DFT results

Within r2SCAN, the V(C)^{0} defect in antiperovskite CInSc3 (C-rich) is found to have an energy of formation of 2.33 eV.
The V(Sb)^{0} defect in a sheet of Sb2Te5 (35-atom cell, Sb-rich) was studied in PET-OMat-S (machine-learned potential), where its energy of formation equals 0.93 eV.
Within optB86b-vdW, the V(Ru)^{0} defect in RuNi6Zn intermetallic [P4/mmm, No. 123] (32-atom cell, from the pure elements) (remark: doubtful: it includes the strain energy of another functional's geometry) is found to have an energy of formation of 1.05 eV.
The V(N)^{0} defect (site 4 of 5) in Al3Ga3N5P [Pm, No. 6] (24-atom cell, from the pure elements) was studied in MACE-MPA-0 (machine-learned potential), where its energy of formation equals 3.03 eV.
Within r2SCAN, a neutral Cu vacancy in Cu4NiAl3S8 [P-4] (Cu-rich) is found to have an energy of formation of 0.81 eV.
The V(Ru)^{0} defect in Nb2RuSi2 (niobium ruthenium silicide) [C2/m, No. 12] (30-atom cell, from the pure elements) was studied in AM05 (remark: doubtful: it includes the strain energy of another functional's geometry), where its energy of formation equals 3.37 eV.
The V(Sn)^{0} defect in AuSnAs (gold tin arsenide) [P1, No. 1] (36-atom cell, from the pure elements) was studied in PET-MAD-S 1.6 (machine-learned potential), where its energy of formation equals 1.62 eV.
A neutral O vacancy in Ba2ZrTiO6 [Fm-3m] (O-rich) was studied in r2SCAN, where its energy of formation equals 6.11 eV.
Within r2SCAN, the Hf(Al)^{0} defect (site 2 of 4) in Sc3HfAl8 intermetallic [Cm, No. 8] (36-atom cell, from the pure elements) is found to have an energy of formation of 1.87 eV.
A neutral O vacancy (next to 1 Cd, 1 Mg and 2 Sn) in MgCdSn4O6 [Cm] (36-atom cell, from the pure elements) was studied in rVV10, where its energy of formation equals 3.85 eV.
Within PET-OMat-S (machine-learned potential), a neutral Ge interstitial in Ba2CuGa3Ge4 [P-4m2] (30-atom cell, from the pure elements) is found to have an energy of formation of 1.41 eV.
Within optB88-vdW, the v(Tl)^{0} defect in AgTlVF6 (silver thallium vanadium fluoride) [F-43m, No. 216] (36-atom cell, from the pure elements) (remark: doubtful: it includes the strain energy of another functional's geometry) is found to have an energy of formation of 1.63 eV.